Simulation summary

| Formula | Space group | Case | experimental value | Functional | Result |
|---|---|---|---|---|---|
| Y6RuBr10 | P-1 | - | - | r2SCAN+rVV10 | separation of the two highest valence bands in the VBM spin channel 0.12 eV |
| ScCoPtGa | F-43m | - | - | DFT (r2SCAN) | Sc 3d PDOS at EF (states/eV/Sc atom) 0.35; Co 3d PDOS at EF (states/eV/Co atom) 0.20; Pt 5d PDOS at EF (states/eV/Pt atom) 0.11; Ga 4s PDOS at EF (states/eV/Ga atom) 0.027; Ga 4p PDOS at EF (states/eV/Ga atom) 0.21 |
| In2TeO6 | P321 | nitrogen replacing oxygen, 6g (0.09, 0.21, 0.22) | - | r2SCAN with HSE06 band edges | unpaired-spin count for q = +3 0.00; unpaired-spin count for q = +2 1; unpaired-spin count for q = +1 0.00; unpaired-spin count for q = 0 1; unpaired-spin count for q = -1 0.00 |
| ordered Hf0.75Ti0.25O2 | P-1 | - | - | r2SCAN, of the electrons alone, at long wavelengths | birefringence magnitude 0.107; n 2.245 |
| CaCrO4 | I41/amd | - | - | DFT (r2SCAN) | energy offset between the first and second valence bands 0.06 eV |
| Li23PdTe12 | P-4m2 | - | - | DFT (r2SCAN) | calculated density 3.64 g/cm^3; E_hull (compound itself excluded from the hull) 28 meV/atom; cohesive energy 3.01 eV/atom; density of states at the Fermi energy 0.12 per eV per atom |
| PbS | P63/mmc | (11-20) face, 4.1 Å slab | bulk PbS (rocksalt, Fm-3m): smallest direct gap = 0.41 eV (300 K) | HSEsol | theoretical minimum direct energy gap 2.351 eV |
| CsOH | Cmc21 | - | CsOH (Cmcm): formation enthalpy = -417.2 kJ/mol, or -1.441 eV/atom (298 K) | SCAN | heat of formation -1.43 eV/atom |